{"formula": "NiSb2O6", "sg": "P42/mnm", "xc": "r²SCAN+U", "effective mass of electrons [m_e]": 0.29}
{"formula": "orthorhombic Sn2Ga2Ca2O9", "sg": "Pbcn", "xc": "r²SCAN", "effective mass of electrons [m_e]": 0.36}
{"formula": "CaTi2O4-type Al2MgO4", "xc": "r²SCAN", "effective mass of electrons [m_e]": 0.39}
{"formula": "SrMgGe2O6", "sg": "C2/c", "xc": "r²SCAN", "effective mass of electrons [m_e]": 0.42}
{"formula": "tetragonal GaCdBO4", "sg": "I-4", "xc": "r²SCAN", "effective mass of electrons [m_e]": 0.37}
{"formula": "trigonal InScGeBr6", "sg": "P312", "xc": "r²SCAN+rVV10", "effective mass of electrons [m_e]": 5.60}
{"formula": "monoclinic GaAlO3", "sg": "C2/m", "xc": "r²SCAN", "effective mass of electrons [m_e]": 0.36}
{"formula": "monoclinic ZnAu2SiSe2Te2", "sg": "C2", "xc": "PBEsol", "remark": "doubtful", "effective mass of electrons [m_e]": 0.38}
{"formula": "monoclinic InMn2TlBr8", "sg": "C2/m", "xc": "r²SCAN+U+rVV10", "effective mass of electrons [m_e]": 2.30}
{"formula": "LaAgSeTe", "sg": "R-3m", "xc": "r²SCAN+SOC", "effective mass of electrons [m_e]": 0.68}
{"formula": "chalcopyrite CdSiP2", "xc": "r²SCAN", "effective mass of electrons [m_e]": 0.34}
{"formula": "ZrICl2", "sg": "Cmcm", "xc": "r²SCAN+rVV10", "effective mass of electrons [m_e]": 1.60}
{"formula": "rhombohedral SnCdK2I6", "sg": "R3", "case": "(0001) biaxial strain, ε∥ = +2%, ε⊥ = 0", "xc": "HSE06", "effective mass of electrons [m_e]": 0.36}
{"formula": "monoclinic Zr3S2Se4", "sg": "C2/m", "case": "freestanding sheet, N = 2 layers", "xc": "HSE06+D3(BJ)", "remark": "doubtful", "effective mass of electrons [m_e]": 0.45}
{"formula": "rhombohedral ThMnBa3S6", "sg": "R-3c", "xc": "r²SCAN+rVV10", "effective mass of electrons [m_e]": 4.70}
{"formula": "K2Mg2BiSb", "sg": "P4mm", "xc": "r²SCAN+rVV10", "effective mass of electrons [m_e]": 0.14}